{"compound": "hexagonal potassium tetrahydroborate", "space_group": "P6_3mc", "method": "r2SCAN+rVV10", "magnetic moment [μB per formula unit]": 0.00}
{"compound": "SrMnIn3", "space_group": "Pm-3m", "method": "DFT-PBEsol", "total spin moment per formula unit [μB]": 0.00}
{"compound": "orthorhombic lanthanum cuprate", "method": "DFT-r2SCAN", "total spin moment [μB per formula unit]": 0.00}
{"compound": "rhombohedral Mn2Co4AlSn", "space_group": "R-3m", "method": "DFT-r2SCAN", "magnetic moment [μB/formula unit]": 9.44}
{"compound": "scheelite-type LuCrO4", "method": "r2SCAN+U", "net magnetic moment per formula unit [μB]": 0.00}
{"compound": "cubic perovskite RbFeF3", "method": "DFT-r2SCAN", "remark": "not the ground state", "total magnetic moment [μB per formula unit]": 0.00}
{"compound": "trigonal BaMnWO6", "space_group": "P312", "method": "TASK", "total magnetic moment [μB per formula unit]": 3.00}
{"compound": "rhombohedral Y2O2IBr", "space_group": "R3m", "method": "r2SCAN+rVV10", "magnetic moment [μB per formula unit]": 0.00}